First-principles data

La2Co4Ge3P (P4mm) was studied in r²SCAN + SOC, where its magnetocrystalline anisotropy coefficient equals -1.12 MJ/m³, its E_MCA equals -0.29 meV per magnetic atom and its spin magnetization μ₀M equals 0.23 T.

Within r²SCAN + SOC, NiCo2FeSe6 (R3) is found to have a magnetocrystalline anisotropy coefficient of 0.64 MJ/m³, an E_MCA of 0.17 meV per magnetic atom, a magnetocrystalline anisotropy field μ₀H_A of 7.9 T, a magnetic hardness parameter κ of 4.38, a BH_max limit of 8 kJ/m³ and a spin magnetization μ₀M of 0.20 T.

MnPt3O6 (Cmmm) was studied in r²SCAN + SOC, where its magnetocrystalline anisotropy coefficient equals 0.37 MJ/m³ and its E_MCA equals 0.27 meV per magnetic atom.

Within r²SCAN + SOC, CoRu2Al3 (P4/mmm) is found to have a magnetocrystalline anisotropy coefficient of 0.090 MJ/m³ and an E_MCA of 0.043 meV per magnetic atom.

Within r²SCAN + SOC, Hf2Fe2Al (Cmmm) is found to have a magnetocrystalline anisotropy coefficient of 2.58 MJ/m³, an E_MCA of 0.67 meV per magnetic atom, a magnetocrystalline anisotropy field μ₀H_A of 14 T, a magnetic hardness parameter κ of 3.95, a BH_max limit of 41 kJ/m³ and a spin magnetization μ₀M of 0.46 T.

Mn2Ge (P-62m) was studied in r²SCAN + SOC, where its magnetocrystalline anisotropy coefficient equals 0.12 MJ/m³, its E_MCA equals 0.016 meV per magnetic atom, its magnetocrystalline anisotropy field μ₀H_A equals 0.18 T, its magnetic hardness parameter κ equals 0.23, its BH_max limit equals 222 kJ/m³ and its spin magnetization μ₀M equals 1.72 T.

Fe2Pd6Ag (C2/m) was studied in r²SCAN + SOC, where its magnetocrystalline anisotropy coefficient equals 0.34 MJ/m³, its E_MCA equals 0.14 meV per magnetic atom, its magnetocrystalline anisotropy field μ₀H_A equals 1.2 T, its magnetic hardness parameter κ equals 0.92, its BH_max limit equals 101 kJ/m³ and its spin magnetization μ₀M equals 0.71 T.

Within r²SCAN + SOC, FeNi6Au (P4/mmm) is found to have a magnetocrystalline anisotropy coefficient of 0.63 MJ/m³, an E_MCA of 0.052 meV per magnetic atom, a magnetocrystalline anisotropy field μ₀H_A of 1.8 T, a magnetic hardness parameter κ of 0.99, a BH_max limit of 162 kJ/m³ and a spin magnetization μ₀M of 0.90 T.

MnAu5Sb (P4/mmm) was studied in r²SCAN + SOC, where its magnetocrystalline anisotropy coefficient equals 0.83 MJ/m³ and its E_MCA equals 0.71 meV per magnetic atom.

Within r²SCAN + SOC, TaMnNi2 (P4/mmm) is found to have a magnetocrystalline anisotropy coefficient of -6.14 MJ/m³, an E_MCA of -1.9 meV per magnetic atom and a spin magnetization μ₀M of 0.44 T.

Nb2MoFe (P4/mmm) was studied in r²SCAN + SOC, where its magnetocrystalline anisotropy coefficient equals 0.65 MJ/m³, its E_MCA equals 0.26 meV per magnetic atom, its magnetocrystalline anisotropy field μ₀H_A equals 6.3 T, its magnetic hardness parameter κ equals 3.50, its BH_max limit equals 13 kJ/m³ and its spin magnetization μ₀M equals 0.26 T.

Within r²SCAN + SOC, Mn2Co2Ir2AlSi (P-4m2) is found to have a magnetocrystalline anisotropy coefficient of -0.83 MJ/m³, an E_MCA of -0.13 meV per magnetic atom and a spin magnetization μ₀M of 1.06 T.

Within r²SCAN + SOC, Mn3Cu4Ge2 (P-62m) is found to have a magnetocrystalline anisotropy coefficient of 0.43 MJ/m³, a magnetocrystalline anisotropy field μ₀H_A of 1.0 T, a magnetic hardness parameter κ of 0.70, a BH_max limit of 217 kJ/m³ and a spin magnetization μ₀M of 1.05 T.

Within r²SCAN + SOC, TiMnRh4Zn2 (P4/mmm) is found to have a magnetocrystalline anisotropy coefficient of 0.70 MJ/m³ and an E_MCA of 0.48 meV per magnetic atom.

Co5Pt (P-62m) was studied in r²SCAN + SOC, where its magnetocrystalline anisotropy coefficient equals 2.45 MJ/m³, its E_MCA equals 0.21 meV per magnetic atom, its magnetocrystalline anisotropy field μ₀H_A equals 3.9 T, its magnetic hardness parameter κ equals 1.10, its BH_max limit equals 505 kJ/m³ and its spin magnetization μ₀M equals 1.59 T.

SrCrMnP2 (I-4m2) was studied in r²SCAN + SOC, where its magnetocrystalline anisotropy coefficient equals 0.50 MJ/m³ and its E_MCA equals 0.15 meV per magnetic atom.